Calculated properties

orthorhombic GdCo₂Ni₂B (Cmm2) / PBEsol+DMFT at 600 K with a fixed double counting / magnetic ions' share of the states at the poorer edge of the gap by DMFT, taken as 0 if there is no gap or a wide band sets it: 0.00 % / electronic heat capacity coefficient by DMFT: 25.86 mJ/(mol K²)
ZrTe (P-6m2) / r2SCAN meta-GGA / lowest optical phonon at the zone centre (negative if imaginary): 197.4 cm⁻¹ / mean linear thermal expansion coefficient at 300 K: 8.649 10⁻⁶/K / mean Grüneisen parameter at 300 K: 1.542 / heat capacity at constant pressure at 300 K: 48.38 J/(mol K) / entropy at 298.15 K: 69.52 J/(mol K)